formula, symmetry, functional, result
AlScYN₃, "P3m1, trigonal", DFT (PBE), conventional cell volume 69.34 Å³; number of formula units Z 1
NbMo2Re, F-43m, DFT (r2SCAN), conventional cell volume (Z = 4) 254.4 Å³